AgBiSCl2 (Cmcm); rev-vdW-DF2; unit cell volume (20 atoms) 478.6 Å³
Pd3As2Se (P63/mmc); r²SCAN; cell volume V 213.6 Å³; number of formula units Z 2
MgSc2Pd3 (P4/mmm); PET-OMat-S (machine-learned potential); volume of the conventional unit cell 105.7 Å³; number of atoms in the cell 6; volume per atom 17.62 Å³
Re3P (I-42m); r²SCAN; volume of the conventional unit cell (Z = 8) 446.8 Å³; volume per atom 13.96 Å³
Mg2CdZnTe4 (R3m); GGA-PBE; cell volume (hexagonal axes) 807.5 Å³; number of formula units Z 3
TiSi4C5 (I-4m2); GGA-PBE; unit cell volume 220.7 Å³; number of formula units Z 2; volume per atom 11.04 Å³
Ga2SSe2 (Imm2); vdW-DF3-opt1; cell volume V (10 atoms) 234.2 Å³
B20 CoSi (P213); LAK; unit-cell volume 85.93 Å³; number of formula units Z 4